DFT results

According to r2SCAN + spin-orbit coupling, orthorhombic barium bismuth oxide (BaBi2O6) (Fddd, no. 70) has a Sa (undoped, 900 K) of -860 uV/K, an intrinsic b-axis thermopower at 900 K of -812 uV/K and a Seebeck coefficient along c at zero doping and T = 900 K of -832 uV/K. At the HSE06 + spin-orbit coupling level, tetragonal Bi2Cu2O2TeSe (P4mm, no. 99) shows a Sa (undoped, 600 K) of -13 uV/K, a Sa (undoped, 900 K) of -14 uV/K and a Seebeck coefficient along c at zero doping and T = 900 K of -124 uV/K. According to r2SCAN + spin-orbit coupling, Sn2O(CN2) (Pccn) has a Sa (undoped, 900 K) of -164 uV/K and an intrinsic b-axis thermopower at 900 K of -118 uV/K. At the r2SCAN + spin-orbit coupling level, Ba3Sn2 (P43212) (remark: The undoped crystal's own electrons and holes change the coefficient by 10 μV/K or more up to 10¹⁹ per cm³ at 600 K and up to 10²⁰ at 900 K, and the second set's often at heavier doping and lower temperature too. Those values, of which some even have their sign reversed, hang on the gap, and on giving electrons and holes the same relaxation time. r2SCAN usually makes a gap too narrow. HSE06 gives these bands a gap of 0.71 eV) shows a Sa (undoped, 300 K) of -442 uV/K and a Sa (undoped, 900 K) of -104 uV/K.